At the r2SCAN+rVV10 level, bilayer MgBr2 (remark: this method failed a lab check: normal stiffness) shows a normal interface stiffness (Knn) of 38.3 GPa/nm.
According to r2SCAN+rVV10, bilayer ZrTe has a normal interface stiffness (Knn) of 66.2 GPa/nm, a shear stiffness of 39.4 GPa/nm and a vdW gap between facing atomic planes of 2.892 Å.